Computed values

SrNb$_{2}$O$_{4}$ (space group Pbcm, no. 57); r2SCANh; unit cell volume 374.1 Å³; number of atoms in the cell 28; volume per atom 13.36 Å³
CsYTe2 (space group R3m); GGA-PBEsol; unit cell volume (hexagonal axes, 12 atoms) 455.8 Å³